Simulation summary

r²SCAN+U run on K₂FePuO₆ (Fm3̄m) finished: E above hull = 6 meV atom⁻¹, ρ = 6.00 g/cc, DFT+SOC formation energy = -2.285 eV atom⁻¹
r²SCAN+rVV10 run on KScSnBr₆ (P3̄1c) finished: E above hull = 29 meV atom⁻¹, E_coh per atom = 3.52 eV atom⁻¹, ρ = 3.66 g/cc, DFT+SOC formation energy = -1.567 eV atom⁻¹
r²SCAN+U+rVV10 run on Rb₂MnSnBr₆ (Fm3̄m) finished: E above hull = 49 meV atom⁻¹, ρ = 4.02 g/cc, DFT+SOC formation energy = -1.405 eV atom⁻¹
r²SCAN run on Li3AtCl2 (Imm2) finished: E above hull = 30 meV atom⁻¹, ρ = 3.35 g/cc, DFT+SOC formation energy = -1.698 eV atom⁻¹